Computed values

compound; space group; functional; remark; result
MgInO2; Cmmm, No. 65; DFT (r2SCAN); -; "conventional cell volume 229.9 Å³; number of atoms in the cell 16"
B3 beryllium monosulfide; -; PET-MAD-S 1.6 (machine-learned potential); -; conventional cell volume (8 atoms) 115.5 Å³
ordered K0.5Na0.5W0.875Mo0.125O3; P4mm, No. 99; r2SCAN+rVV10; -; "conventional cell volume 472.8 Å³; number of atoms in the cell 40; volume per atom 11.82 Å³"
ordered Mg0.25Cd0.375Hg0.375S; P222, No. 16; vdW-DF-cx; -; "conventional cell volume 400.2 Å³; number of atoms in the cell 16; volume per atom 25.01 Å³"
YSBr; Pmmn, No. 59; optB86b-vdW; -; conventional cell volume (6 atoms) 173.5 Å³
α-ThNi2P2; -; DFT (r2SCAN); -; "conventional cell volume 317.0 Å³; number of formula units Z 4"
RhPt6Ge; Fmmm; DFT (r2SCAN); -; conventional cell volume (32 atoms) 483.2 Å³
Cs2NiF5; P4/mmm; r2SCAN+U; -; "conventional cell volume 167.0 Å³; number of atoms in the cell 8"
TaAsP; P2/c, No. 13; r2SCAN-L; -; conventional cell volume (Z = 8) 411.9 Å³
alpha-Ga2O3; R-3c; r2SCAN+rVV10; -; conventional cell volume (hexagonal axes, Z = 6) 287.4 Å³
CuTe; R3m; DFT (r2SCAN); -; conventional cell volume (hexagonal axes, 18 atoms) 387.0 Å³
MgTlSbCl6; P312, No. 149; DFT-LDA; doubtful: it relaxed to a cell whose proportions differ from the given one's by over 8%; "conventional cell volume 250.3 Å³; number of atoms in the cell 9"